DFT results

At the r²SCAN level, the wolframite-type gallium tantalate (010) surface (11.2 Å thick film) shows a CBM depth below vacuum of 4.14 eV. At the r2SCAN with HSE06 band edges level, Cu on As's site in Cu6As4S9 [P1] (site 1a at 0.26 0.75 1.0, in the growth that favours it most) (remark: further charges may be stable) shows a defect formation enthalpy with the Fermi energy at midgap of 0.32 eV. According to r²SCAN, the CsTbP4O12 (100) surface [P2_1] (terminated by O over O and P) (remark: 4f levels left out) has an occupied surface-state energy relative to the VBM of 0.93 eV and an isotropic part of the surface stress tensor (positive for tension) of 0.8 N/m. At the r2SCAN+U level, In2Nb6VCl18 [R-3] shows a G of 15.3 GPa, a modulus of elasticity in tension of 39.5 GPa, a Poisson ratio (ν) of 0.29, a volumetric mass density of 3.97 g/cm3, a bulk modulus of 31.4 GPa and a universal anisotropy index A^U of 1.4. According to r2SCAN+rVV10, CBi [C2/m] has a volumetric mass density of 6.52 g/cm3, an energy relative to competing phases of 966 meV per atom, a cohesive energy of the solid of 4.16 eV atom⁻¹ and a N(EF) of 0.01 per eV per atom. At the derived from Eliashberg theory (on r2SCAN's linear response, with PBEsol's spin-orbit correction) level, hexagonal ditantalum nitride [P-31m] shows a defect-free depairing current density jdp of 2.6 MA/cm². According to r²SCAN, Sr2Zn3In6 [P-62m] has an interband ε2 at 0.5 eV of 34, an interband ε2 at 0.75 eV of 37, an interband ε2 at 1 eV of 34, an interband ε2 at 1.25 eV of 36, an interband ε2 at 1.5 eV of 28 and an interband ε2 at 2 eV of 32. At the HSE level, P on S's site in Rb2GeS3 [C2/m] (site 4g at 0 0.26 0) shows a (+/0) charge transition level above the VBM of 1.42 eV, a donor ionization energy (+/0) of 1.97 eV, an acceptor ionization energy (0/-) of 1.74 eV and a (0/-) charge transition level below the CBM of 1.65 eV. According to r²SCAN, VCrFe6 [Pm-3] has a L* value of 82, an a* of -1, a color parameter b* of 6 and a CIELAB chroma of 6. At the r²SCAN level, AgGaAl2 [P4/mmm] shows a L* value of 93, an a* of 1, a color parameter b* of -1 and a CIELAB chroma of 1. At the r2SCAN+rVV10 level, AgMgI3 [P-31m] shows a principal component of the electric field gradient at the iodine site of -15.5 ×10²¹ V/m², an EFG asymmetry parameter η at the I site of 0.96, an I quadrupolar coupling constant CQ (absolute value) of 257 MHz and a highest ν_NQR(I) of 68.5 MHz. At the r2SCAN+rVV10 level, Pd2SnTe3 [P-3m1] shows a N_4d(EF) of Pd in states/(eV·Pd atom) of 0.41, a N_5s(EF) of Sn in states/(eV·Sn atom) of 0.093, a N_5p(EF) of Sn in states/(eV·Sn atom) of 0.65, a N_5s(EF) of Te in states/(eV·Te atom) of 0.053 and a N_5p(EF) of Te in states/(eV·Te atom) of 0.52. At the linear response in r2SCAN level, LiLa2Mg16 [R3m] shows an electron-phonon mass enhancement parameter λ at the r2SCAN level of 0.33. According to r2SCAN+rVV10, CeYbPo3 [Cmcm] has a N_5d(EF) of Ce in states/(eV·Ce atom) of 0.096, a N_4f(EF) of Ce in states/(eV·Ce atom) of 1.92, a N_5d(EF) of Yb in states/(eV·Yb atom) of 0.11, a N_4f(EF) of Yb in states/(eV·Yb atom) of 2.70 and a N_6p(EF) of Po in states/(eV·Po atom) of 0.35. According to r2SCAN+rVV10, the AgIn3As2Se2 (001) surface [P-4m2] has a surface energy per unit area of 0.31 J m⁻². According to r2SCAN+rVV10, Pb3TiO5 [P4/nmm] has an atomic volume of 16.5 A^3/atom.